Simulation summary

At the MACE-MPA-0 (machine-learned potential) level, InScTe3 (Cc) (remark: doubtful: it relaxed to a cell whose proportions differ from the given one's by over 8%) shows a cell volume of 754.2 Å³ and a number of formula units Z of 4.
At the MACE-MPA-0+D3(BJ) (machine-learned potential) level, barium calcium tantalate (P-3m1) shows a unit cell volume of 222.9 Å³ and a number of atoms in the cell of 15.
According to r2SCAN meta-GGA, Ti4FeC2N3 (R3m) has a volume of the conventional unit cell (hexagonal axes) of 282.1 Å³ and a number of atoms in the cell of 30.
According to r2SCAN meta-GGA, BeCaTe2 (I-42d) has a cell volume V (16 atoms) of 463.1 Å³ and a volume per atom of 28.95 Å³.
According to r2SCAN meta-GGA, Pd5Sn (Cmme) has a volume of the unit cell (Z = 4) of 374.9 Å³.
At the DFT-LDA level, BN2Sc (P3m1) shows a unit cell volume (4 atoms) of 38.90 Å³.
At the r2SCAN meta-GGA level, MgPdS12Ti6 (C2/m) shows a volume of the conventional unit cell (Z = 2) of 740.4 Å³.
At the r2SCAN meta-GGA level, C3La2Mo2 (C2/m) shows a unit-cell volume (Z = 2) of 231.7 Å³.